We ran r2SCAN+rVV10 on Cs2ZnH4 (P-3m1) and found that its unit cell volume is 311.5 Å³ and its number of formula units Z is 2. We ran PET-MAD-S 1.6 (machine-learned potential) on Be3ZnO4 (I-42m) and found that its cell volume V is 126.8 Å³, its number of atoms in the cell is 16 and its volume per atom is 7.923 Å³. We ran PET-OMat-S (machine-learned potential) on ZnTa2O6 (C2) and found that its cell volume V (Z = 2) is 232.7 Å³ and its volume per atom is 12.93 Å³. We ran PET-OMat-S (machine-learned potential) on LuAlN2 (P4/mmm) and found that its volume of the unit cell (Z = 1) is 45.69 Å³. When Ga3AlN2As2 (P3m1) is calculated with DFT-LDA, the unit cell volume is 128.0 Å³, the number of atoms in the cell is 8 and the volume per atom is 16.00 Å³. We ran PET-OMat-S (machine-learned potential) on Hf2VAu (P4/mmm) and found that its volume of the conventional unit cell (Z = 1) is 74.76 Å³. When TaWMoC3 (R3) is calculated with vdW-DF2, the unit cell volume (hexagonal axes, Z = 3) is 206.7 Å³. When Cd2SeS (P3m1) is calculated with HSE06+D3, the volume of the unit cell (4 atoms) is 104.4 Å³.